DFT results

According to r²SCAN and r²SCAN+rVV10, MgCdZn2Te4 (I-42m) has a refractive index n_⊥ for polarisation normal to c of 2.630 and a n (E ∥ c) of 2.624.

At the HSE06 + SOC level, electrons in InAlSe2 (I4/mcm) shows a S at carrier concentration 1e+18 cm⁻³ and T = 600 K of 0 uV/K, a S at carrier concentration 1e+19 cm⁻³ and T = 600 K of -1 uV/K and a S at carrier concentration 1e+20 cm⁻³ and T = 600 K of -18 uV/K.

According to DFT (r2SCAN), LaPdPtIn (P-6m2) has a density of states at the Fermi level with spin-orbit coupling of 0.46 per eV per atom.

According to r²SCAN+rVV10, SrN6(001) covered by titanium(10-10) has a closest atomic contact across the interface of 1.86 angstrom and an interface dipole of 1.06 eV.